MgAl₂As₂S (Cmc2₁, #36) by DFT-HSE06 -> volume of the conventional unit cell 549.8 Å³, number of atoms in the cell 24
Ni5Pt6In (P2/m) by DFT-r2SCAN -> volume of the conventional unit cell 166.6 Å³, number of atoms in the cell 12